## WReS2Te2 [Pm]
DFT-PBE results
density of states within about 0.4 eV of the Fermi level: 0.437 states/eV per atom
largest spin moment on one atom: 0.002 μB

## Co₃PdSi₄ (cobalt palladium silicide) [R3]
DFT (LDA) results
remark: doubtful
density of states within about 0.4 eV of the Fermi level: 0.354 states/eV per atom

## intermetallic PtAu [P4/mmm]
DFT-PBE results
remark: doubtful
density of states within about 0.4 eV of the Fermi level: 0.845 states/eV per atom

## C14 YOs₂ [P6₃/mmc]
DFT-PBE results
density of states within about 0.4 eV of the Fermi level: 0.922 states/eV per atom

## Cu₃SSe₂ [Cmcm]
DFT-r2SCAN results
density of states within about 0.4 eV of the Fermi level: 0.358 states/eV per atom

## fcc Al, neutral vacancy, calculated in a cell of 27 atoms
DFT-PBE results
remark: doubtful
density of states within about 0.4 eV of the Fermi level: 0.371 states/eV per atom

## Li4Fe3NiO8 [R-3m]
WC results
remark: doubtful
density of states within about 0.4 eV of the Fermi level: 0.628 states/eV per atom
spin polarisation near the Fermi level: -63.67 %

## PdNi2 [Immm], spins alternating (110) planes
DFT-PBE results
remark: doubtful
density of states within about 0.4 eV of the Fermi level: 1.964 states/eV per atom

## intermetallic LiAg₃ [Pm3̄m]
DFT-PBEsol results
density of states within about 0.4 eV of the Fermi level: 0.315 states/eV per atom
shear modulus (Hill average): 30.17 GPa
Young's modulus (Hill average): 80.99 GPa
highest zone-centre vibration of the computed cell: 310.6 cm⁻¹
Poisson's ratio (Hill average): 0.342
longitudinal speed of sound in a polycrystal: 3.823 km/s

## Zr₃WO₈ (zirconium tungsten oxide) [P4̄m2]
r²SCAN+D3(BJ) results
density of states within about 0.4 eV of the Fermi level: 0.284 states/eV per atom

## VO [I-4m2]
PBEsol+U results
density of states within about 0.4 eV of the Fermi level: 0.709 states/eV per atom

## fcc Zr
DFT (LDA) results
density of states within about 0.4 eV of the Fermi level: 1.431 states/eV per atom

## intermetallic TaAu [Pm3̄m]
PW91 results
density of states within about 0.4 eV of the Fermi level: 1.159 states/eV per atom
energy of mixing from Ta and Au in the Im-3m structure: 226.7 meV/atom

## B2 IrAl
PW91 results
remark: doubtful
density of states within about 0.4 eV of the Fermi level: 0.255 states/eV per atom

## fcc Ir [Fm-3m]
DFT-r2SCAN results
density of states within about 0.4 eV of the Fermi level: 0.914 states/eV per atom

## In [I4/mmm]
DFT (LDA) results
density of states within about 0.4 eV of the Fermi level: 0.410 states/eV per atom